{"compound": "KZnSb", "space_group": "P-6m2", "method": "PET-MAD-S 1.6 (machine-learned potential)", "volume of the conventional unit cell [Å³]": 93.77, "number of formula units Z": 1}
{"compound": "SnRu2Zr", "space_group": "Fm-3m, no. 225", "method": "DFT-PBEsol", "volume of the conventional unit cell (Z = 4) [Å³]": 261.7}
{"compound": "SnCdNaCsS4", "space_group": "I-4, no. 82", "method": "SCAN", "volume of the conventional unit cell (Z = 2) [Å³]": 460.3}
{"compound": "PdNi5Ge3", "space_group": "Amm2, no. 38", "method": "DFT-HSE06", "remark": "doubtful: it relaxed to a cell whose proportions differ from the given one's by over 8%", "volume of the conventional unit cell [Å³]": 221.5, "number of formula units Z": 2}